[HSE06 with spin–orbit coupling] CaMgSi (Pnma, no. 62), electrons: maximum power factor divided by relaxation time at 300 K = 13 ×10¹⁰ W/(m K² s), maximum power factor divided by relaxation time at 900 K = 68 ×10¹⁰ W/(m K² s)
[r2SCAN] Gd8Sn3O8 (C2/m): elastic constant C46 = 2.7 GPa
[r2SCAN+U] LaCrSnO₆ (P3̄1c, no. 163): me* in the ab plane = 4.2 mₑ, electron m* (∥ c) = 3.8 mₑ
[PBEsol+DMFT at 600 K with a fixed double counting] ScZrMnB6 (Pbam), double counting: fixed, kelvin: 600: proportion of states on the magnetic ions at the poorer edge of the DMFT band gap, defined as 0 if the gap is absent or set by a broad band = 0.00 %, site-averaged persistent magnetic moment μ_Mn in DMFT = 0.30 μ_B
[HSE06] ZnBeSiO₄ (R3, no. 146): magnetic moment per atom = 0.00 μB/atom
[PET-OMat-S (machine-learned potential)] CaAg₅AlGa (Cmcm, no. 63): ΔHf = -0.13 eV atom⁻¹
[r2SCAN] BaRh₂GeP(103) surface (I4mm, no. 107), outermost layer Rh, subsurface Ge: WF = 3.73 eV
[PBEsol] ordered Mg₀.₅Zn₀.₅Ag (P4/mmm, no. 123), on the lattice of MgAg2Sn: D(E) averaged from about 0.2 eV below to about 0.2 eV above EF = 0.307 states/eV per atom
[r2SCAN] Sc₃AlN (Pm3̄m, no. 221): bulk modulus = 116 GPa
[r2SCAN] SrAu₄Cd₂(101) surface (I4/mmm, no. 139), outermost layer 2 Au, subsurface Cd: γ_surf = 0.82 J m-2
[r2SCAN+rVV10] Ba₁₀CuB₅N₁₂ (C2/m, no. 12): calculated density = 5.05 g/cm³, E_hull (compound itself excluded from the hull) = 22 meV/atom, E_coh = 5.24 eV atom⁻¹
[r2SCAN+rVV10] Cs2KScBr6 (Fm-3m): frequency of the uppermost Br NQR line = 37.8 MHz
[r2SCAN] BaIr₄Ga₆ (P6̄m2, no. 187): ε″ (interband, 3 eV) = 11, ε″ (interband, 5 eV) = 8.1
[r2SCAN] ScTiSnC (P3̄m1, no. 164): ε″ (interband, 3 eV) = 14, ε″ (interband, 5 eV) = 11
[r2SCAN with spin–orbit coupling] W₃Se₂S₄ (P3m1, no. 156), electrons (remark: The undoped crystal's own electrons and holes change the coefficient by 10 μV/K or more up to 10¹⁸ per cm³ at 900 K, and the second set's often at heavier doping and lower temperature too. Those values hang on the gap, and on giving electrons and holes the same relaxation time. r2SCAN usually makes a gap too narrow. HSE06 gives these bands a gap of 1.06 eV): thermoelectric power (TEP) at 900 K with doping of 1e+18 per cubic centimetre = -421 μV/K, thermoelectric power (TEP) at 900 K with doping of 1e+19 per cubic centimetre = -471 μV/K, thermoelectric power (TEP) at 900 K with doping of 1e+20 per cubic centimetre = -284 μV/K, thermoelectric power (TEP) at 900 K with doping of 1e+21 per cubic centimetre = -124 μV/K
[r2SCAN+rVV10] C30H22Cl6N6Pd (P-1): average Bader charge of Pd = 0.85 e, average Bader charge of C = 0.20 e, average Bader charge of N = -1.26 e, average Bader charge of H = 0.09 e, average Bader charge of Cl = -0.19 e
[r2SCAN] Co₅Rh (Cmmm, no. 65): real part of the dielectric function at 633 nm = -7.8, imaginary dielectric function ε2(633 nm) = 26
[r2SCAN] TiSi/AlGaN₂ (101̄0): interfacial energy γ = 0.76 J m-2
[r2SCAN+rVV10] TiN (100) deposited on CuGaS₂ (110): shortest interfacial contact distance = 2.03 Å, interface dipole = -2.12 eV
[r2SCAN+rVV10] FeAuSb₆ (C2/m, no. 12): mean atomic volume = 25.5 Å^3/atom
[r2SCAN] B19 MoRh: one-dimensional r.m.s. amplitude of vibration of molybdenum atoms at 298 K = 0.059 Å, one-dimensional r.m.s. amplitude of vibration of rhodium atoms at 298 K = 0.055 Å
[r2SCAN] NaZn5 (P6/mmm): mean atomic volume = 16.6 Å^3/atom
[MS0] AgSn₂Sb (Imma, no. 74) (remark: doubtful: it includes the strain energy of another functional's geometry): configurational energy (R3̄m ordering taken as zero) = 28.65 meV/atom
[r2SCAN] TaAs (I4₁md, no. 109), +0.5% uniaxial strain along [001]: frequency of the lowest Γ-point optical mode (negative values denote imaginary frequencies) = 123.8 cm-1
[r2SCAN+U] GdFeO3 (Pnma): Vzz(Gd) = -14.3 ×10²¹ V/m², Gd quadrupolar asymmetry parameter ηQ = 0.22, Gd quadrupolar coupling constant CQ (absolute value) = 440 MHz, frequency of the uppermost Gd NQR line = 222 MHz, Vzz(Fe) = 1.29 ×10²¹ V/m², Fe quadrupolar asymmetry parameter ηQ = 0.63
[r2SCAN] TmAu₄ (I4/m, no. 87): ε″ (interband, 3 eV) = 11, ε″ (interband, 5 eV) = 7.4
[PET-OMAD-S (machine-learned potential)] Pt₃B (P6₃22, no. 182): ΔHf = -0.15 eV atom⁻¹
[r2SCAN] Ti₂Nb₂VB₆ (Cmmm, no. 65): Vzz(Ti) = -0.98 ×10²¹ V/m², Ti quadrupolar asymmetry parameter ηQ = 0.78, Ti quadrupolar coupling constant CQ (absolute value) = 5.87 MHz, frequency of the uppermost Ti NQR line = 1.18 MHz, Vzz(Nb) = -3.83 ×10²¹ V/m², Nb quadrupolar asymmetry parameter ηQ = 0.02
[PBEsol] ZnInSn (P4/nmm, no. 129), on the lattice of ZnInGa: frequency of the lowest Γ-point optical mode (negative values denote imaginary frequencies) = -53.75 cm-1
[r2SCAN] CaLaPd2 (Pmc21): number of 5d electrons per lanthanum atom in filled states = 2.2, occupied La 5d band centre relative to EF = -2.27 eV, number of 4f electrons per lanthanum atom in filled states = 0.2, occupied La 4f band centre relative to EF = -2.33 eV, number of 4d electrons per palladium atom in filled states = 9.4, occupied Pd 4d band centre relative to EF = -3.14 eV
[r2SCAN] MgTa₂O₆ (C2/m, no. 12): optical transition energy (median) = 9.133 eV
[r2SCAN] Cs2AcPuO6 (Fm-3m), neutral Ac vacancy, Ac-rich: unrelaxed formation energy E_f = 14.38 eV, change in total magnetic moment = 1 μ_B